GFN1-xTB (tight binding) gives NbWS4 in P-6m2 a unit-cell volume (6 atoms) of 100.8 Å³.
r2SCAN predicts that Cs3PbCd2F9 in P-3m1 has a conventional cell volume of 289.9 Å³, a number of atoms in the cell of 15 and a volume per atom of 19.33 Å³.
MACE-MPA-0 (machine-learned potential) gives Sr2RhAl in R3m a volume of the conventional unit cell (hexagonal axes, Z = 3) of 398.2 Å³ and a volume per atom of 33.18 Å³.
r2SCAN predicts that Ti4GaSiC2 in P-6m2 has a cell volume (Z = 1) of 105.8 Å³.